[r2SCAN+U] Tl2Np3TeO12 in P-1: formation enthalpy = -2.31 eV per atom
[r2SCAN+U+rVV10] Fe2EuCl8 in P2/c: formation enthalpy = -1.51 eV per atom
[LAK] AgW2Te4 in P3m1 (remark: doubtful: it includes the strain energy of another functional's geometry): formation enthalpy = 0.20 eV per atom
[r2SCAN+U] Ca8Ni15O40P in Pm: formation enthalpy = -1.44 eV per atom
[PET-OMat-S (machine-learned potential)] Ac4Se3SBr4 in I-42m: formation enthalpy = -2.14 eV per atom
[optPBE-vdW] ordered ZrRhGa0.5Al0.5 in P-6m2: formation enthalpy = -0.77 eV per atom
[hybrid DFT (HSE06)] ordered V3Al0.5Ga0.5 in Pm-3 (remark: doubtful: it includes the strain energy of another functional's geometry): formation enthalpy = -0.19 eV per atom
[DFT (r2SCAN)] Sc3Li4SbS8 in R-3m: formation enthalpy = -1.69 eV per atom